Si(100)/hexagonal Si3N4(10-10), lattice match 2
functional: r2SCAN+rVV10 with HSE06 band edges
VBO (Si relative to Si3N4): 2.29 eV
CBO (Si relative to Si3N4): -2.39 eV
experiment: the interface of Si with Si3N4 (amorphous): valence band offset 1.95 eV (in size, film, (001) face, face is that of the Si substrate), conduction band offset 2.2 eV (in size, film, both layers hydrogenated amorphous, approximate, XPS and BIS)